Simulation summary

Formula, Space group, Theory, Result
monoclinic InSc3AlN5, "Cm, No. 8", PET-OMAD-S (machine-learned potential), unit cell volume 217.8 Å³; number of formula units Z 2; volume per atom 10.89 Å³
Mg5Te4S, P21, r2SCAN+rVV10, unit cell volume 616.8 Å³; number of formula units Z 2; volume per atom 30.84 Å³
hexagonal BiCuO2, "P63/mmc, No. 194", PBEsol+U, unit cell volume (8 atoms) 138.3 Å³
tetragonal Na2AgCl3, "I4/mmm, No. 139", mBEEF, unit cell volume 265.3 Å³; number of atoms in the cell 12; volume per atom 22.11 Å³
monoclinic GaAl3InBAs6, "Cm, No. 8", DFT (r2SCAN), unit cell volume (24 atoms) 530.8 Å³; volume per atom 22.12 Å³
tetragonal ordered Ba0.5Sr0.5O2, "I422, No. 97", DFT (PBEsol), unit cell volume 178.3 Å³; number of atoms in the cell 12
hexagonal Ba3GaN3, "P63/m, No. 176", DFT (r2SCAN), unit cell volume (Z = 2) 321.0 Å³
trigonal ordered Sc0.5Al0.5N, "P3m1, No. 156", optB88-vdW, unit cell volume (8 atoms) 100.8 Å³; volume per atom 12.60 Å³